DFT results

According to DFT-LDA, AlGaInSb₃ (#9) has an electron effective mass of 0.03 m₀.

At the r2SCAN meta-GGA level, gallium antimonate (GaSbO₄) (#30) (remark: doubtful) shows an electron effective mass of 0.24 m₀.

At the r2SCAN meta-GGA level, MoVNaO₆ (#8) shows an electron effective mass of 6.00 m₀.

At the r2SCAN+rVV10 level, Hg2BrF2 (P-1) shows an electron effective mass of 0.91 m₀.

According to r2SCAN+U, TbMn2O5 (Pbam) has an electron effective mass of 4.80 m₀.

At the r2SCAN+rVV10 level, ordered ZnTe₀.₇₅Se₀.₂₅ (#215) shows an electron effective mass of 0.15 m₀.

At the rev-vdW-DF2 level, PS₃F (#7) (+1.2% biaxial strain in the (100) plane) shows an electron effective mass of 1.34 m₀.

At the r2SCAN meta-GGA level, ZnBaTe₂O₇ (#40) shows an electron effective mass of 1.10 m₀.

According to r2SCAN meta-GGA, H₃GaNF₃ (#39) (+0.75% biaxial strain in the (010) plane) has an electron effective mass of 0.53 m₀.

According to PBEsol+D3(BJ), N2Se3O (Cc) (remark: doubtful) has an electron effective mass of 2.69 m₀.

At the mBEEF level, Sr2OPo (P4/nmm) shows an electron effective mass of 0.36 m₀.

At the HSE06 hybrid DFT level, GeIn₂Te₄ (#82) shows an electron effective mass of 0.55 m₀.

According to r2SCAN+rVV10, AlHgCs₂Br₅ (#107) has an electron effective mass of 1.10 m₀.

At the r2SCAN meta-GGA level, Hf2Pd2GaSb (I-42d) shows an electron effective mass of 0.59 m₀.

At the r2SCAN+rVV10 level, AuK₄RbP₂ (#194) shows an electron effective mass of 0.31 m₀.

According to r2SCAN+rVV10, K2CuBr2Cl2 (Fmmm) has an electron effective mass of 3.60 m₀.

According to r2SCAN meta-GGA, dithallium chromate (Tl₂CrO₄) (#12) has an electron effective mass of 2.40 m₀.

According to r2SCAN+rVV10, C₂₀H₂₈NiS₆ (#2) has an electron effective mass of 2.90 m₀.

At the r2SCAN meta-GGA level, TcMg₂SrN₄ (#31) shows an electron effective mass of 2.60 m₀.

At the r2SCAN+D4+SOC level, C₁₀H₁₁NTe (#2) shows an electron effective mass of 2.50 m₀.

According to DFT (PBEsol), BaSrGa4Te8 (C222) (remark: doubtful: the gap is so narrow that the bands may be inverted) has an electron effective mass of 0.21 m₀.

At the r2SCAN+rVV10 level, NpBa₂KS₅ (#71) shows an electron effective mass of 3.10 m₀.

According to DFT (PBEsol), cubic potassium metatantalate (-1% biaxial strain in the (110) plane) has an electron effective mass of 0.38 m₀. Measurements on unstrained KTaO3 (perovskite, Pm-3m) find an electron mass of 0.8 m_e (density-of-states, Seebeck coefficient).

According to r2SCAN+rVV10, C₆H₇BrN₂O₃Pb (#14) has an electron effective mass of 14.00 m₀.

At the r2SCAN meta-GGA level, Hf₂CrK₂S₆ (#12) shows an electron effective mass of 2.00 m₀.

According to r2SCAN meta-GGA, elpasolite ScNaK₂F₆ has an electron effective mass of 18.00 m₀.

At the r2SCAN+rVV10 level, Cs₄H₂ClF (#74) shows an electron effective mass of 1.10 m₀.

At the r2SCAN meta-GGA level, SnAcCaN₃ (#59) shows an electron effective mass of 0.26 m₀.

At the r2SCAN meta-GGA level, ZnCu₂GeSeS₂Te (#8) (remark: doubtful: the gap is so narrow that the bands may be inverted) shows an electron effective mass of 0.09 m₀.

At the r2SCAN+rVV10 level, HgH₂F₁₄As₂ (#2) shows an electron effective mass of 1.20 m₀.

At the r2SCAN+rVV10 level, Ga₂CaBr₆ (#146) shows an electron effective mass of 1.10 m₀.

At the r2SCAN+rVV10 level, Np₂NaRb₃Se₆ (#12) shows an electron effective mass of 37.00 m₀.